Computed values

compound  space group  method  result
Zr5Pt3Sn  P63/mcm  DFT (PBE)  cell volume V (18 atoms) 367.9 Å³
Zn₂AuF₅  C2/c  r2SCAN0  volume of the unit cell (Z = 4) 423.0 Å³
C₃Si  P3m1  rVV10  unit-cell volume 33.25 Å³; number of atoms in the cell 4; volume per atom 8.313 Å³
Hf2ZrNbO8  Pmm2  WC  cell volume V 130.1 Å³; number of formula units Z 1; volume per atom 10.84 Å³
Lu₆TeO₁₂  R3̄  MS2  conventional cell volume (hexagonal axes) 727.1 Å³; number of formula units Z 3; volume per atom 12.76 Å³
C₈H₈BrNSe₂  P2₁  r2SCAN+D3(BJ)  cell volume (Z = 2) 508.4 Å³; volume per atom 12.71 Å³
V₂O₃F  Pca2₁  r2SCAN+U+rVV10  unit-cell volume (24 atoms) 259.2 Å³
Ti2VMoSi8  C222  PET-MAD-S 1.6 (machine-learned potential)  conventional cell volume (Z = 2) 318.9 Å³; volume per atom 13.29 Å³